Calculated properties

When the calcium tantalum molybdenum nitride Ca3Ta3MoN8 (R-3m) is calculated with r²SCAN, the mean Bader basin volume (Ca) is 11.5 Å³, the mean Bader basin volume (Ta) is 10.1 Å³, the mean Bader basin volume (Mo) is 11.2 Å³ and the mean Bader basin volume (N) is 14.0 Å³.
When MgZrNiRh (F-43m) is calculated with r²SCAN, the mean Bader basin volume (Mg) is 5.3 Å³, the mean Bader basin volume (Zr) is 13.6 Å³, the mean Bader basin volume (Ni) is 18.7 Å³ and the mean Bader basin volume (Rh) is 25.0 Å³.
We ran r²SCAN on FeSi4As4 (P1) and found that its mean Bader basin volume (Fe) is 12.7 Å³, its mean Bader basin volume (Si) is 13.6 Å³ and its mean Bader basin volume (As) is 23.6 Å³.
When the Mn-Ni-Ru-Sn compound MnNiRuSn (F-43m) is calculated with r²SCAN, the mean Bader basin volume (Mn) is 11.1 Å³, the mean Bader basin volume (Ni) is 13.1 Å³, the mean Bader basin volume (Ru) is 17.9 Å³ and the mean Bader basin volume (Sn) is 16.1 Å³.
We ran r2SCAN+U+rVV10 on MgV6O5F19 (P1) and found that its mean Bader basin volume (Mg) is 4.9 Å³, its mean Bader basin volume (V) is 6.5 Å³, its mean Bader basin volume (O) is 14.1 Å³ and its mean Bader basin volume (F) is 14.1 Å³.
We ran r2SCAN+U on FeAc2SbO7 (Imma) and found that its mean Bader basin volume (Fe) is 8.5 Å³, its mean Bader basin volume (Ac) is 20.6 Å³, its mean Bader basin volume (Sb) is 9.5 Å³ and its mean Bader basin volume (O) is 14.0 Å³.
We ran r2SCAN+rVV10 on Ag2OsBr6 (R-3) and found that its mean Bader basin volume (Ag) is 20.5 Å³, its mean Bader basin volume (Os) is 15.5 Å³ and its mean Bader basin volume (Br) is 29.9 Å³.
We ran r²SCAN on the Ba-Zn-Sn compound Ba2Zn5Sn3 (Ibam) and found that its mean Bader basin volume (Ba) is 27.2 Å³, its mean Bader basin volume (Zn) is 19.9 Å³ and its mean Bader basin volume (Sn) is 30.5 Å³.
We ran r²SCAN on the gallium hafnium nitride GaHf3N2 (P6_3/mmc) and found that its mean Bader basin volume (Ga) is 21.6 Å³, its mean Bader basin volume (Hf) is 13.0 Å³ and its mean Bader basin volume (N) is 11.9 Å³.
We ran r2SCAN+U on the copper palladium rhodium oxide CuPdRh2O6 (Cmmm) and found that its mean Bader basin volume (Cu) is 10.3 Å³, its mean Bader basin volume (Pd) is 14.4 Å³, its mean Bader basin volume (Rh) is 11.3 Å³ and its mean Bader basin volume (O) is 10.4 Å³.
We ran r2SCAN+rVV10 on the lanthanum manganese antimonide La6MnSb15 (Imm2) and found that its mean Bader basin volume (La) is 23.6 Å³, its mean Bader basin volume (Mn) is 14.2 Å³ and its mean Bader basin volume (Sb) is 33.7 Å³.
When the rubidium cerium cadmium sulfide Rb3Ce2CdS6 (C2/m) is calculated with r2SCAN+rVV10, the mean Bader basin volume (Rb) is 27.5 Å³, the mean Bader basin volume (Ce) is 19.3 Å³, the mean Bader basin volume (Cd) is 18.1 Å³ and the mean Bader basin volume (S) is 32.3 Å³.
When C9H10N4S2 (P-1) is calculated with r2SCAN+rVV10, the mean Bader basin volume (C) is 9.9 Å³, the mean Bader basin volume (H) is 5.7 Å³, the mean Bader basin volume (N) is 14.6 Å³ and the mean Bader basin volume (S) is 26.3 Å³.
When the barium bismuth gallium oxide BaBiGaO4 (P2_1/m) is calculated with r²SCAN, the mean Bader basin volume (Ba) is 25.6 Å³, the mean Bader basin volume (Bi) is 24.1 Å³, the mean Bader basin volume (Ga) is 8.8 Å³ and the mean Bader basin volume (O) is 16.8 Å³.
When the Y-Ru-Ga compound YRu2Ga2 (I4/mmm) is calculated with r²SCAN, the mean Bader basin volume (Y) is 15.3 Å³, the mean Bader basin volume (Ru) is 20.9 Å³ and the mean Bader basin volume (Ga) is 15.6 Å³.
When K2SrZrSe4 (P2/m) is calculated with r2SCAN+rVV10, the mean Bader basin volume (K) is 21.7 Å³, the mean Bader basin volume (Sr) is 18.7 Å³, the mean Bader basin volume (Zr) is 14.2 Å³ and the mean Bader basin volume (Se) is 38.8 Å³.
When Y2NiIr3Ga4 (P-4m2) is calculated with r²SCAN, the mean Bader basin volume (Y) is 15.1 Å³, the mean Bader basin volume (Ni) is 14.6 Å³, the mean Bader basin volume (Ir) is 24.8 Å³ and the mean Bader basin volume (Ga) is 13.9 Å³.
We ran r²SCAN on the Nb-Co-Al compound NbCoAl (Amm2) and found that its mean Bader basin volume (Nb) is 15.7 Å³, its mean Bader basin volume (Co) is 17.3 Å³ and its mean Bader basin volume (Al) is 9.1 Å³.
When La6RuGa2 (P-62m) is calculated with r²SCAN, the mean Bader basin volume (La) is 27.1 Å³, the mean Bader basin volume (Ru) is 32.1 Å³ and the mean Bader basin volume (Ga) is 33.7 Å³.
When In2Ti8C3N3 (P-3m1) is calculated with r²SCAN, the mean Bader basin volume (Ti) is 9.0 Å³, the mean Bader basin volume (In) is 24.8 Å³, the mean Bader basin volume (C) is 12.8 Å³ and the mean Bader basin volume (N) is 11.8 Å³.
When Na10CaSn12 (I-43m) is calculated with r²SCAN, the mean Bader basin volume (Na) is 11.7 Å³, the mean Bader basin volume (Ca) is 15.3 Å³ and the mean Bader basin volume (Sn) is 47.7 Å³.
When the Mg-Ti-Ir compound Mg2Ti2Ir3 (R-3m) is calculated with r²SCAN, the mean Bader basin volume (Mg) is 6.4 Å³, the mean Bader basin volume (Ti) is 9.7 Å³ and the mean Bader basin volume (Ir) is 28.3 Å³.
We ran r²SCAN on SrAu2Zn (R-3m) and found that its mean Bader basin volume (Sr) is 19.8 Å³, its mean Bader basin volume (Au) is 28.7 Å³ and its mean Bader basin volume (Zn) is 16.4 Å³.
When Mg3Pt4In4 (Immm) is calculated with r²SCAN, the mean Bader basin volume (Mg) is 6.0 Å³, the mean Bader basin volume (Pt) is 27.7 Å³ and the mean Bader basin volume (In) is 19.6 Å³.
We ran r2SCAN+U on Mg4CoO5 (P-1) and found that its mean Bader basin volume (Mg) is 4.5 Å³, its mean Bader basin volume (Co) is 8.9 Å³ and its mean Bader basin volume (O) is 13.4 Å³.
When K2CaPu3O12 (P-1) is calculated with r2SCAN+U, the mean Bader basin volume (K) is 21.3 Å³, the mean Bader basin volume (Ca) is 12.1 Å³, the mean Bader basin volume (Pu) is 13.7 Å³ and the mean Bader basin volume (O) is 15.7 Å³.
When the lithium barium plutonium oxide LiBa4Pu3O12 (C2/m) is calculated with r2SCAN+U, the mean Bader basin volume (Li) is 3.8 Å³, the mean Bader basin volume (Ba) is 24.0 Å³, the mean Bader basin volume (Pu) is 14.3 Å³ and the mean Bader basin volume (O) is 15.1 Å³.
We ran r2SCAN+U on MnCrNbO6 (P42nm) and found that its mean Bader basin volume (Mn) is 6.7 Å³, its mean Bader basin volume (Cr) is 7.7 Å³, its mean Bader basin volume (Nb) is 8.8 Å³ and its mean Bader basin volume (O) is 11.6 Å³.
When the Cu-Ag compound Cu8Ag (Immm) is calculated with r²SCAN, the mean Bader basin volume (Cu) is 11.7 Å³ and the mean Bader basin volume (Ag) is 15.8 Å³.
When CaPd9Sb2 (P4/mmm) is calculated with r²SCAN, the mean Bader basin volume (Ca) is 11.4 Å³, the mean Bader basin volume (Pd) is 16.9 Å³ and the mean Bader basin volume (Sb) is 17.0 Å³.
We ran r2SCAN+rVV10 on LiSO3Br (C2/m) and found that its mean Bader basin volume (Li) is 3.2 Å³, its mean Bader basin volume (S) is 5.4 Å³, its mean Bader basin volume (Br) is 36.8 Å³ and its mean Bader basin volume (O) is 17.9 Å³.
When YCa2SbO6 (Pc) is calculated with r²SCAN, the mean Bader basin volume (Ca) is 11.6 Å³, the mean Bader basin volume (Y) is 12.8 Å³, the mean Bader basin volume (Sb) is 8.8 Å³ and the mean Bader basin volume (O) is 14.3 Å³.